Calculations on orthorhombic cesium telluride Cs2Te3 (Cmc2_1) with DFT (r2SCAN) yield a cell volume V (Z = 4) of 941.3 Å³.
With HSE12, we obtain for TaVMn (Imma) (remark: doubtful: it relaxed to a cell whose proportions differ from the given one's by over 8%) a conventional cell volume of 165.6 Å³ and a number of atoms in the cell of 12.
Calculations on orthorhombic Co4PtFe intermetallic (Pmm2) with DFT (PBEsol) yield a volume of the unit cell (6 atoms) of 68.69 Å³.
Calculations on tetragonal lutetium lead niobium oxide LuPb2NbO6 (P4/mmm) with MACE-MPA-0 (machine-learned potential) yield a unit-cell volume of 146.6 Å³ and a number of atoms in the cell of 10.
With BEEF-vdW, we obtain for tetragonal BaMg2LaFe intermetallic (P4/mmm) a unit-cell volume of 144.6 Å³ and a number of atoms in the cell of 5.
Calculations on Cs2GeCl6 (Fm-3m) with DFT (r2SCAN) yield a unit cell volume (36 atoms) of 1100 Å³.
Calculations on triclinic PdIn2SiSe6 (P-1) with r2SCAN+rVV10 yield a conventional cell volume of 502.2 Å³, a number of atoms in the cell of 20 and a volume per atom of 25.11 Å³.
With DFT (r2SCAN), we obtain for tetragonal GeSi3O8 (P-4) a volume of the conventional unit cell of 180.1 Å³, a number of formula units Z of 1 and a volume per atom of 15.01 Å³.
Calculations on rhombohedral MnCu2SO6 (R3) with DFT (PBEsol) (remark: doubtful) yield a cell volume V (hexagonal axes, Z = 3) of 284.8 Å³.
With hybrid DFT (HSE06), we obtain for monoclinic Fe3Pt6MnNi2 intermetallic (C2/m) (remark: not the ground state) a cell volume V of 340.2 Å³ and a number of atoms in the cell of 24.
With MACE-MPA-0 (machine-learned potential), we obtain for tetragonal Cr8Ta intermetallic (I4/mmm) a volume of the conventional unit cell (Z = 2) of 227.5 Å³ and a volume per atom of 12.64 Å³.
With PET-MAD-S 1.6 (machine-learned potential), we obtain for tetragonal strontium zirconium titanium oxide Sr2ZrTiO6 (I4/m) a volume of the conventional unit cell of 257.6 Å³ and a number of formula units Z of 2.
With MACE-MPA-0 (machine-learned potential), we obtain for trigonal scandium indium nitride ScInN2 (P3m1) a unit cell volume of 120.9 Å³ and a number of atoms in the cell of 8.
With MACE-MPA-0 (machine-learned potential), we obtain for tetragonal Nb3WAl2 intermetallic (P4/mmm) a conventional cell volume of 100.9 Å³ and a number of atoms in the cell of 6.
Calculations on trigonal CoAu3Cu2Sn6 intermetallic (P-3m1) with DFT (PBEsol) yield a unit cell volume of 239.5 Å³ and a number of atoms in the cell of 12.
With r2SCAN+rVV10, we obtain for CsK2As7 (P-1) a unit-cell volume (20 atoms) of 713.8 Å³.
With PET-OMAD-S (machine-learned potential), we obtain for orthorhombic GeSc2Te4 (Cmme) a volume of the unit cell (Z = 4) of 782.2 Å³ and a volume per atom of 27.94 Å³.
With hybrid DFT (HSE06), we obtain for monoclinic RbKSiS3 (C2/m) a unit-cell volume of 702.5 Å³ and a number of atoms in the cell of 24.
Calculations on tetragonal lead titanate (P4mm) with TPSS yield a volume of the unit cell (5 atoms) of 62.37 Å³.
With SevenNet-l3i5 (machine-learned potential), we obtain for hexagonal Hf4C2AsTe (P-6m2) a volume of the unit cell of 134.7 Å³, a number of atoms in the cell of 8 and a volume per atom of 16.84 Å³.
With DFT (r2SCAN), we obtain for orthorhombic Na3Ba7Ir2 intermetallic (Cmmm) a cell volume of 1174 Å³ and a number of formula units Z of 2.
Calculations on orthorhombic MgPt2Ni intermetallic (Cmmm) with hybrid DFT (HSE06) yield a unit cell volume (Z = 2) of 115.3 Å³.
With MEAM (force field), we obtain for hexagonal Pt2Cu intermetallic (P6_3/mmc) a unit cell volume of 85.45 Å³ and a number of atoms in the cell of 6.
With DFT (r2SCAN), we obtain for tetragonal VCrMn intermetallic (I4mm) a conventional cell volume of 79.98 Å³, a number of formula units Z of 2 and a volume per atom of 13.33 Å³.